Within PET-MAD-S 1.6 (machine-learned potential), lithium orthotantalate (Li3TaO4) in No. 31 is found to have a unit-cell volume (Z = 2) of 178.8 Å³.